| formula | space group | method | result |
|---|---|---|---|
| BaFe2HfO6 | P4/mmm | DFT (PBE) | cell volume V 111.2 Å³; number of formula units Z 1 |
| ScRhCuMg | F$\bar{4}$3m | optB88-vdW | cell volume V (Z = 4) 259.4 Å³ |
| Zr$_3$TiSe$_8$ | Cmmm | HSE06 hybrid DFT | cell volume V 612.0 Å³; number of formula units Z 2 |
| TaCu$_2$Al | P4mm | SevenNet-l3i5 (machine-learned potential) | cell volume V 57.96 Å³; number of formula units Z 1 |
| Ir7Sn | Fm-3m | PET-MAD-S 1.6 (machine-learned potential) | cell volume V (32 atoms) 471.5 Å³ |
| NiCu$_3$ | Fm$\bar{3}$m | r2SCAN meta-GGA | cell volume V 178.6 Å³; number of formula units Z 4 |
| Al3SbTe2Se | Pca21 | r2SCAN+rVV10 | cell volume V 841.4 Å³; number of atoms in the cell 28 |
| GaBr$_2$Cl | P1 | r2SCAN+D3(BJ) | cell volume V (Z = 2) 210.2 Å³ |
| Sr$_2$CoVO$_6$ | Fm$\bar{3}$m | DFT (PBEsol) | cell volume V 428.2 Å³; number of formula units Z 4 |
| HfZr4C5 | I4/mmm | DFT (PBEsol) | cell volume V (20 atoms) 252.4 Å³ |
| Cr3B | Pm-3n | r2SCAN meta-GGA | cell volume V 77.84 Å³; number of atoms in the cell 8; volume per atom 9.730 Å³ |
| Ti3Sb | Pm-3n | RPBE | cell volume V 147.4 Å³; number of atoms in the cell 8 |
| Sn$_3$GeSi$_2$N$_8$ | Imm2 | MACE-MPA-0+D3(BJ) (machine-learned potential) | cell volume V 306.8 Å³; number of atoms in the cell 28 |
| LaAl2Pb2 | P-3m1 | DFT-LDA | cell volume V 133.3 Å³; number of atoms in the cell 5; volume per atom 26.66 Å³ |
| Cu2GeS3 | Imm2 | HSE06 hybrid DFT | cell volume V (12 atoms) 223.6 Å³ |
| Li$_4$TaO$_4$ | I4/m | r2SCAN meta-GGA | cell volume V 190.1 Å³; number of atoms in the cell 18 |
| MnGa$_2$Al | P$\bar{1}$ | r2SCAN meta-GGA | cell volume V (8 atoms) 120.1 Å³ |
| Y$_3$LuNi$_4$Sb$_4$ | P$\bar{4}$3m | PET-OMAD-S (machine-learned potential) | cell volume V (12 atoms) 244.7 Å³; volume per atom 20.39 Å³ |
| ε-indium(II) selenide | - | r2SCAN+D3(BJ) | cell volume V 236.5 Å³; number of atoms in the cell 8 |
| B$_3$AlP$_2$As$_2$ | Cm | DFT (PBEsol) | cell volume V (Z = 2) 233.2 Å³; volume per atom 14.57 Å³ |
| ScInN$_2$ | P4/mmm | DFT (PBEsol) | cell volume V 47.76 Å³; number of formula units Z 1 |
| TeO$_2$ (tellurium(IV) oxide) | Fdd2 | PBE0 | cell volume V (24 atoms) 391.9 Å³ |
| GaAlI$_2$Br$_2$ | Fmm2 | r2SCAN+D4 | cell volume V 900.2 Å³; number of atoms in the cell 24; volume per atom 37.51 Å³ |
| Ga$_2$AlPTe$_3$ | Cm | DFT (PBEsol) | cell volume V (Z = 2) 378.0 Å³; volume per atom 27.00 Å³ |